Simulation summary

crystal  symmetry  functional  result
BiNiF6  P312  r²SCAN+U  N(EF) including spin-orbit coupling 0.13 per eV per atom
MnSb2Y6  P-62m  r²SCAN+rVV10  N(EF) including spin-orbit coupling 0.31 per eV per atom
Ba2PdAu3Sb4  P-4m2  r²SCAN+rVV10  N(EF) including spin-orbit coupling 0.39 per eV per atom
AuInSrZn2  I4mm  DFT-r2SCAN  N(EF) including spin-orbit coupling 0.49 per eV per atom
AlAuBi  P4/nmm  DFT-r2SCAN  N(EF) including spin-orbit coupling 0.36 per eV per atom
Cu2AgAu4  Pbam  DFT-r2SCAN  N(EF) including spin-orbit coupling 0.31 per eV per atom
Bi4GeLa5  I4/m  r²SCAN+rVV10  N(EF) including spin-orbit coupling 0.40 per eV per atom
BaAlSn  P63/mmc  DFT-r2SCAN  N(EF) including spin-orbit coupling 0.55 per eV per atom
HfZrFeSi2  C2/m  DFT-r2SCAN  N(EF) including spin-orbit coupling 0.46 per eV per atom; cohesion energy calculated with SO coupling 5.89 eV atom⁻¹
Al5PdPtSr  Imm2  DFT-r2SCAN  N(EF) including spin-orbit coupling 0.30 per eV per atom
Ga2Pd3Pt3  Pmmm  DFT-r2SCAN  N(EF) including spin-orbit coupling 0.76 per eV per atom
AuCu3Pd12  P4/mmm  DFT-r2SCAN  N(EF) including spin-orbit coupling 1.18 per eV per atom
Ge2IrNi5  Pbam  DFT-r2SCAN  N(EF) including spin-orbit coupling 0.57 per eV per atom
Al6Ca3Pt5  Pmmn  DFT-r2SCAN  N(EF) including spin-orbit coupling 0.41 per eV per atom; cohesion energy calculated with SO coupling 4.85 eV atom⁻¹
Pd7Bi2  P42/mnm  DFT-r2SCAN  N(EF) including spin-orbit coupling 0.52 per eV per atom
HfLaNi10  Pmmm  DFT-r2SCAN  N(EF) including spin-orbit coupling 0.73 per eV per atom; cohesion energy calculated with SO coupling 4.87 eV atom⁻¹
C28H12F2I2N4S12  P-1  r²SCAN+rVV10  N(EF) including spin-orbit coupling 0.10 per eV per atom
AuInSc2  Fm-3m  DFT-r2SCAN  N(EF) including spin-orbit coupling 0.57 per eV per atom
La12Ni5Sn  Immm  DFT-r2SCAN  N(EF) including spin-orbit coupling 0.89 per eV per atom
B2Ba3Pt7  R-3m  DFT-r2SCAN  N(EF) including spin-orbit coupling 0.22 per eV per atom
I5Ra4Te  Immm  r²SCAN+rVV10  N(EF) including spin-orbit coupling 0.34 per eV per atom
Ca3AuSn2  P4/mmm  DFT-r2SCAN  N(EF) including spin-orbit coupling 0.37 per eV per atom
EuIrSi3  I4mm  DFT-r2SCAN  N(EF) including spin-orbit coupling 0.57 per eV per atom
La3Sb5Sc  P63/mcm  r²SCAN+rVV10  N(EF) including spin-orbit coupling 0.26 per eV per atom
BaSnZn  P63/mmc  DFT-r2SCAN  N(EF) including spin-orbit coupling 0.22 per eV per atom
Ir3La6Sb  P21/m  DFT-r2SCAN  N(EF) including spin-orbit coupling 0.62 per eV per atom
As2SbTeY4  P2/m  r²SCAN+rVV10  N(EF) including spin-orbit coupling 0.24 per eV per atom
Bi2IrO8Y  Cmmm  DFT-r2SCAN  N(EF) including spin-orbit coupling 0.26 per eV per atom
Au5ZnSb  P4/mmm  DFT-r2SCAN  N(EF) including spin-orbit coupling 0.37 per eV per atom
Al3AuBa2  Fmmm  DFT-r2SCAN  N(EF) including spin-orbit coupling 0.87 per eV per atom
Au2BaMgZn2  P-3m1  DFT-r2SCAN  N(EF) including spin-orbit coupling 0.45 per eV per atom
C2SnV4Zn  P-6m2  DFT-r2SCAN  N(EF) including spin-orbit coupling 0.41 per eV per atom